First-principles data

tetragonal intermetallic La$_2$Cu$_2$In (space group P4/mbm)
functional: PBE
density: 7.02 g/cm³
energy above competing phases: -7 meV/atom
cohesive energy: 3.91 eV/atom
states at Fermi level: 0.76 per eV per atom